Computed values

Ca2Mg(NO3)6·12H2O [R-3] | r2SCAN+rVV10 | mean Bader charge (Ca): 1.65 e | mean Bader charge (Mg): 1.78 e | mean Bader charge (N): 0.89 e | mean Bader charge (H): 0.64 e | mean Bader charge (O): -0.86 e
tetragonal Zr₁₂AgAl₃ [P4/mmm, no. 123] | DFT (r2SCAN) | mean Bader charge (Zr): 0.46 e | mean Bader charge (Ag): -1.72 e | mean Bader charge (Al): -1.27 e
tetragonal Ti₃Ir₂Pd [P4/mmm, no. 123] | DFT (r2SCAN) | mean Bader charge (Ti): 1.45 e | mean Bader charge (Ir): -1.58 e | mean Bader charge (Pd): -1.18 e
trigonal Ba₂LaSe₃ [P3̄m1, no. 164] | r2SCAN+rVV10 | mean Bader charge (Ba): 1.36 e | mean Bader charge (La): 1.68 e | mean Bader charge (Se): -1.46 e
CaPtZn11 [C2/m] | DFT (r2SCAN) | mean Bader charge (Ca): 1.38 e | mean Bader charge (Pt): -1.27 e | mean Bader charge (Zn): -0.01 e
orthorhombic BaSrOTe [Cmcm, no. 63] | r2SCAN+rVV10 | mean Bader charge (Ba): 1.46 e | mean Bader charge (Sr): 1.49 e | mean Bader charge (O): -1.49 e | mean Bader charge (Te): -1.45 e
cubic Sr₂CoMoO₆ [Fm3̄m, no. 225] | r2SCAN+U | mean Bader charge (Sr): 1.65 e | mean Bader charge (Co): 1.46 e | mean Bader charge (Mo): 2.89 e | mean Bader charge (O): -1.28 e
orthorhombic Nb₁₂MoSn₃ [Pmmm, no. 47] | DFT (r2SCAN) | mean Bader charge (Nb): 0.33 e | mean Bader charge (Mo): -0.89 e | mean Bader charge (Sn): -1.01 e
orthorhombic BaAu₂InSe₄ [I222, no. 23] | r2SCAN+rVV10 | mean Bader charge (Ba): 1.48 e | mean Bader charge (Au): 0.05 e | mean Bader charge (In): 1.13 e | mean Bader charge (Se): -0.68 e
ScTiAl6 [P-6m2] | DFT (r2SCAN) | mean Bader charge (Sc): 1.24 e | mean Bader charge (Ti): 0.92 e | mean Bader charge (Al): -0.36 e
trigonal CaCd₂P₂ [P3̄m1, no. 164] | DFT (r2SCAN) | mean Bader charge (Ca): 1.47 e | mean Bader charge (Cd): 0.57 e | mean Bader charge (P): -1.30 e
TlBaO2Br [Cmcm] | DFT (r2SCAN) | mean Bader charge (Tl): 1.29 e | mean Bader charge (Ba): 1.63 e | mean Bader charge (Br): -0.67 e | mean Bader charge (O): -1.13 e
monoclinic Ba₅La [Cm, no. 8] | DFT (r2SCAN) | mean Bader charge (Ba): 0.27 e | mean Bader charge (La): -1.36 e
GaSCl [Pmn21] | r2SCAN+rVV10 | mean Bader charge (Ga): 1.41 e | mean Bader charge (S): -0.85 e | mean Bader charge (Cl): -0.56 e
InGaAl2Br8 [P-3m1] | r2SCAN+rVV10 | mean Bader charge (In): 0.79 e | mean Bader charge (Ga): 0.75 e | mean Bader charge (Al): 2.36 e | mean Bader charge (Br): -0.78 e
monoclinic Ba₄Ag₃Te [Pm, no. 6] | DFT (r2SCAN) | mean Bader charge (Ba): 1.16 e | mean Bader charge (Ag): -1.08 e | mean Bader charge (Te): -1.41 e
tetragonal AgMnSeF₂ [P4/mmm, no. 123] | DFT (r2SCAN) | mean Bader charge (Ag): 0.48 e | mean Bader charge (Mn): 1.71 e | mean Bader charge (Se): -0.66 e | mean Bader charge (F): -0.77 e
tetragonal Cs₃CuF₇ [P4/mbm, no. 127] | DFT (r2SCAN) | mean Bader charge (Cs): 0.93 e | mean Bader charge (Cu): 1.80 e | mean Bader charge (F): -0.66 e
Sr2PbSe3 [Immm] | r2SCAN+rVV10 | mean Bader charge (Sr): 1.50 e | mean Bader charge (Pb): 0.96 e | mean Bader charge (Se): -1.32 e
Rb2KSbSe4 [I-42m] | r2SCAN+rVV10 | mean Bader charge (Rb): 0.80 e | mean Bader charge (K): 0.81 e | mean Bader charge (Sb): 1.17 e | mean Bader charge (Se): -0.90 e
tetragonal Fe₃NiIr₄ [I4/mmm, no. 139] | DFT (r2SCAN) | mean Bader charge (Fe): 0.79 e | mean Bader charge (Ni): 0.28 e | mean Bader charge (Ir): -0.67 e
trigonal CsErNb₆Br₁₈ [P3̄1c, no. 163] | r2SCAN+rVV10 | mean Bader charge (Cs): 0.90 e | mean Bader charge (Er): 2.04 e | mean Bader charge (Nb): 1.23 e | mean Bader charge (Br): -0.57 e
cubic SrLa₃Mn₄O₁₂ [Im3̄m, no. 229] | r2SCAN+U | mean Bader charge (Sr): 1.63 e | mean Bader charge (La): 2.17 e | mean Bader charge (Mn): 1.86 e | mean Bader charge (O): -1.30 e
C14H10F4N2O4 [P-1] | r2SCAN+rVV10 | mean Bader charge (C): 0.59 e | mean Bader charge (H): 0.19 e | mean Bader charge (O): -1.22 e | mean Bader charge (N): -1.32 e | mean Bader charge (F): -0.67 e